First-principles data

1. Co2TiAl (P4/mmm): optB88-vdW volume of the unit cell 49.10 Å³, number of formula units Z 1
2. CV2 (P-3m1): PET-MAD-S 1.6 (machine-learned potential) unit cell volume (3 atoms) 32.25 Å³
3. LaPdBiSb (lanthanum palladium bismuth antimonide) (P4/nmm): MACE-MPA-0 (machine-learned potential) cell volume V 216.2 Å³, number of formula units Z 2
4. BaCaCu4Si4 (Cmmm): DFT (LDA) unit cell volume (20 atoms) 331.9 Å³, volume per atom 16.59 Å³